r²SCAN run on Ga3InP3Sb [R3m, no. 160] finished: conventional cell volume (hexagonal axes) = 568.4 Å³, number of atoms in the cell = 24